SOGGA predicts that monoclinic ThCsS₂F in P2₁/m, monoclinic has a unit cell volume (Z = 2) of 304.7 Å³ and a volume per atom of 30.47 Å³.

PBE+U gives cubic Sn₄Ni₃CdO₁₂ in Im3̄, cubic a cell volume (Z = 2) of 472.0 Å³.

PBEsol gives TaVC2 in P-3m1 a unit cell volume (Z = 1) of 41.50 Å³.

PET-MAD-S 1.6 (machine-learned potential) gives ScZr3Si4 in Imm2 a cell volume (16 atoms) of 284.1 Å³ and a volume per atom of 17.76 Å³.

PET-OMat-S+D3(BJ) (machine-learned potential) gives orthorhombic CdGePAs in I2₁2₁2₁, orthorhombic a unit cell volume of 379.5 Å³ and a number of atoms in the cell of 16.

TPSS gives cubic ZrSnO₃ in Pm3̄m, cubic a unit cell volume of 71.69 Å³ and a number of atoms in the cell of 5.

PBE predicts that hexagonal Lu (lutetium) in P6₃/mmc, hexagonal has a conventional cell volume of 58.12 Å³ and a number of atoms in the cell of 2.

r2SCAN gives GeTiO4 in P63mc a conventional cell volume of 271.9 Å³ and a number of atoms in the cell of 12.

SevenNet-l3i5 (machine-learned potential) predicts that tetragonal SnPd₂La₂ in P4/mbm, tetragonal has a unit cell volume (10 atoms) of 249.5 Å³ and a volume per atom of 24.95 Å³.

PBE0 predicts that monoclinic KSeBiS in Cm, monoclinic (remark: doubtful: this method may have relaxed the cell to another structure than the given one) has a cell volume V (8 atoms) of 269.6 Å³ and a volume per atom of 33.71 Å³.

r2SCAN predicts that altaite (lead telluride) has a volume of the unit cell of 279.1 Å³ and a number of atoms in the cell of 8.

PBEsol gives BaAl2Se2Te2 in Cccm a conventional cell volume (28 atoms) of 878.3 Å³.

PBEsol gives orthorhombic Pt₅PdGe₃ in Amm2, orthorhombic a cell volume of 272.7 Å³, a number of atoms in the cell of 18 and a volume per atom of 15.15 Å³.

PBEsol gives monoclinic Sc₄SiO₈ in C2/m, monoclinic a conventional cell volume of 292.9 Å³ and a number of atoms in the cell of 26.

WC predicts that cubic GaMnPt₂ in Fm3̄m, cubic has a cell volume (16 atoms) of 233.2 Å³ and a volume per atom of 14.57 Å³.

vdW-DF-cx gives monoclinic NbTe₃ in P2₁/m, monoclinic a unit-cell volume (8 atoms) of 211.4 Å³.